Computed values

## Au₅AgSb₆ in C2/m, no. 12
r2SCAN meta-GGA results
elastic modulus c46: 25.5 GPa

## La₆Ge₂VS₁₄ in P3, no. 143
r2SCAN meta-GGA results
elastic modulus c15: -1.1 GPa

## Al₂Cu₃PdHf₂ in P3m1, no. 156
r2SCAN meta-GGA results
elastic modulus c11: 254 GPa
elastic modulus c12: 103 GPa
elastic modulus c13: 90.0 GPa
elastic modulus c33: 275 GPa
elastic modulus c44: 72.8 GPa
elastic modulus c14: -5.0 GPa

## Ag2Sn3Se4 in C2/m
r²SCAN+rVV10 results
elastic modulus c44: 17.0 GPa
elastic modulus c55: 22.6 GPa
elastic modulus c66: 45.9 GPa
elastic modulus c15: 7.6 GPa
elastic modulus c25: 8.3 GPa
elastic modulus c35: 4.3 GPa

## In₃NiY₃Ge₂ in P6̄2m, no. 189
r2SCAN meta-GGA results
elastic modulus c11: 127 GPa
elastic modulus c12: 60.1 GPa
elastic modulus c13: 53.0 GPa
elastic modulus c33: 147 GPa
elastic modulus c44: 64.3 GPa

## In₃HfMg₂ in Cmmm, no. 65
r2SCAN meta-GGA results
elastic modulus c44: 46.2 GPa
elastic modulus c55: 49.4 GPa
elastic modulus c66: 41.3 GPa

## Pt₂RhGe₃ in R3̄c, no. 167
r2SCAN meta-GGA results
elastic modulus c11: 210 GPa
elastic modulus c12: 160 GPa
elastic modulus c13: 110 GPa
elastic modulus c33: 377 GPa
elastic modulus c44: 75.0 GPa
elastic modulus c14: 2.0 GPa

## Zn₃Ni₄ in R3̄, no. 148
r2SCAN meta-GGA results
remark: elastically unstable
elastic modulus c15: 60.0 GPa

## SnCr₃N in P4̄m2, no. 115
r2SCAN meta-GGA results
elastic modulus c11: 196 GPa
elastic modulus c12: 63.8 GPa
elastic modulus c13: 76.7 GPa
elastic modulus c33: 222 GPa
elastic modulus c44: 31.2 GPa
elastic modulus c66: 45.3 GPa

## LuGdS₃ in Cmcm, no. 63
r2SCAN meta-GGA results
elastic modulus c44: 7.8 GPa
elastic modulus c55: 34.0 GPa
elastic modulus c66: 57.4 GPa

## ZnBaSiS₄ in Fdd2, no. 43
r²SCAN+rVV10 results
elastic modulus c11: 83.5 GPa
elastic modulus c12: 29.0 GPa
elastic modulus c13: 25.1 GPa
elastic modulus c22: 53.0 GPa
elastic modulus c23: 29.9 GPa
elastic modulus c33: 83.2 GPa

## Sc₁₂C₅N in C2/m, no. 12
r2SCAN meta-GGA results
elastic modulus c11: 216 GPa
elastic modulus c12: 60.0 GPa
elastic modulus c13: 21.3 GPa
elastic modulus c22: 216 GPa
elastic modulus c23: 21.4 GPa
elastic modulus c33: 162 GPa

## YAlSe3 in Pm
r²SCAN+rVV10 results
elastic modulus c44: 20.0 GPa
elastic modulus c55: 12.9 GPa
elastic modulus c66: 13.0 GPa
elastic modulus c15: -0.1 GPa
elastic modulus c25: 0.3 GPa
elastic modulus c35: -0.8 GPa

## Ba3P4 in Fdd2
r²SCAN+rVV10 results
elastic modulus c11: 65.8 GPa
elastic modulus c12: 27.2 GPa
elastic modulus c13: 22.1 GPa
elastic modulus c22: 55.7 GPa
elastic modulus c23: 29.8 GPa
elastic modulus c33: 80.6 GPa

## Mo₄W₃V₄ in C2/m, no. 12
r2SCAN meta-GGA results
elastic modulus c44: 114 GPa
elastic modulus c55: 120 GPa
elastic modulus c66: 104 GPa
elastic modulus c15: 23.2 GPa
elastic modulus c25: -29.2 GPa
elastic modulus c35: 5.8 GPa

## Cu₄BaS₄ in I4/m, no. 87
r2SCAN meta-GGA results
elastic modulus c11: 114 GPa
elastic modulus c12: 60.5 GPa
elastic modulus c13: 53.0 GPa
elastic modulus c33: 138 GPa
elastic modulus c44: 28.9 GPa
elastic modulus c66: 21.1 GPa